Within DFT (r2SCAN), Rb$_2$TcF$_6$ in P-3m1 is found to have a largest spin moment within a sphere of 1.73 μB.
Ta$_3$Rh$_5$ in Cmmm (under biaxial strain of -2.4% in the (010) plane) was studied in DFT (r2SCAN), where its volume equals 14.9 Å³/atom.